First-principles data

According to r²SCAN+rVV10, triclinic C15H16N2O3S in No. 2 has an average Bader volume of C of 10.3 Å^3, an average Bader volume of H of 6.2 Å^3, an average Bader volume of O of 17.6 Å^3, an average Bader volume of N of 13.4 Å^3 and an average Bader volume of S of 5.5 Å^3.

At the r²SCAN+rVV10 level, orthorhombic RbLiAc2S4 in No. 63 shows an average Bader volume of Rb of 29.8 Å^3, an average Bader volume of Li of 3.6 Å^3, an average Bader volume of Ac of 25.1 Å^3 and an average Bader volume of S of 37.7 Å^3.

At the r²SCAN+rVV10 level, orthorhombic Sr2Ac2S5 in No. 64 shows an average Bader volume of Sr of 19.5 Å^3, an average Bader volume of Ac of 23.1 Å^3 and an average Bader volume of S of 31.0 Å^3.

At the DFT-r2SCAN level, tetragonal Sc2InGa2 in No. 127 shows an average Bader volume of Sc of 12.6 Å^3, an average Bader volume of In of 26.7 Å^3 and an average Bader volume of Ga of 23.7 Å^3.

At the DFT-r2SCAN level, La5PdAu2 in Pbam shows an average Bader volume of La of 27.2 Å^3, an average Bader volume of Pd of 31.8 Å^3 and an average Bader volume of Au of 37.2 Å^3.

According to DFT-r2SCAN, orthorhombic Rb2SeOF4 in No. 63 has an average Bader volume of Rb of 24.9 Å^3, an average Bader volume of Se of 13.7 Å^3, an average Bader volume of O of 16.8 Å^3 and an average Bader volume of F of 15.9 Å^3.

At the DFT-r2SCAN level, tetragonal Sc4MgZn3 in No. 123 shows an average Bader volume of Sc of 13.6 Å^3, an average Bader volume of Mg of 23.6 Å^3 and an average Bader volume of Zn of 26.6 Å^3.

According to r²SCAN+rVV10, CsCoZrSe3 in P21/m has an average Bader volume of Cs of 36.1 Å^3, an average Bader volume of Co of 13.7 Å^3, an average Bader volume of Zr of 13.5 Å^3 and an average Bader volume of Se of 32.3 Å^3.

At the DFT-r2SCAN level, tetragonal Ti4MnAl3 in No. 123 shows an average Bader volume of Ti of 12.1 Å^3, an average Bader volume of Mn of 16.4 Å^3 and an average Bader volume of Al of 19.4 Å^3.

At the r²SCAN+rVV10 level, monoclinic Tl3Cr2PaSe6 in No. 12 shows an average Bader volume of Tl of 29.6 Å^3, an average Bader volume of Cr of 11.8 Å^3, an average Bader volume of Pa of 20.1 Å^3 and an average Bader volume of Se of 28.7 Å^3.

At the DFT-r2SCAN level, monoclinic Sc5CSe5 in No. 12 shows an average Bader volume of Sc of 10.7 Å^3, an average Bader volume of C of 21.0 Å^3 and an average Bader volume of Se of 29.9 Å^3.

At the DFT-r2SCAN level, NaCl-type neptunium phosphide shows an average Bader volume of Np of 21.3 Å^3 and an average Bader volume of P of 26.5 Å^3.